DFT results

As1 Bi1 Cr1 O6 [C2, no. 5] | r2SCAN+U and HSE06 | highest polar LO phonon frequency 758 cm-1
K2 O5 Te2 [P2_1/c, no. 14] | r²SCAN | highest polar LO phonon frequency 787 cm-1